Calculated properties

* Sr4OCl6 (strontium oxychloride) in P6_3mc, (11-20) face, terminated by Cl (out of SrCl2), with SrCl (out of SrCl2) and Sr2OCl2 beneath: r2SCAN+rVV10 theoretical surface bandgap E_g 5.31 eV
* Hf4CN in Cmmm: mBEEF theoretical E_g 0.00 eV
* Sr3Ag2PdZn3Ga3 in Cm: PET-MAD-S 1.6 (machine-learned potential) E_form -0.40 eV atom⁻¹
* Na3Ce2NpSe6 in C2/m: r2SCAN+rVV10 magnetization 0.21 T